Calculated properties

When ScPt2Ga (P4/mmm) is calculated with MACE-MPA-0 (machine-learned potential), the cell volume V is 65.74 Å³, the number of formula units Z is 1 and the volume per atom is 16.43 Å³.

When BSeCl (Amm2) is calculated with PET-OMAD-S+D3(BJ) (machine-learned potential) (remark: doubtful: it relaxed to a cell whose proportions differ from the given one's by over 8%), the cell volume V (6 atoms) is 134.4 Å³.

When Cu4Mg2V6O21 (P1) is calculated with DFT (r2SCAN), the cell volume V (Z = 2) is 878.5 Å³.

When Co7Pt3 (C2/m) is calculated with DFT (r2SCAN), the cell volume V (20 atoms) is 248.7 Å³ and the volume per atom is 12.44 Å³.

When ZnSnO (R3m) is calculated with r2SCAN+rVV10, the cell volume V (hexagonal axes, 144 atoms) is 2422 Å³.

We ran DFT (LDA) on SnGeO4 (Cmmm) and found that its cell volume V is 126.5 Å³ and its number of formula units Z is 2.

When ZrN (zirconium mononitride) (P-6m2) is calculated with LAK, the cell volume V is 25.41 Å³ and the number of formula units Z is 1.

When GaThO (R-3m) is calculated with DFT-PBEsol, the cell volume V (hexagonal axes, 18 atoms) is 351.2 Å³ and the volume per atom is 19.51 Å³.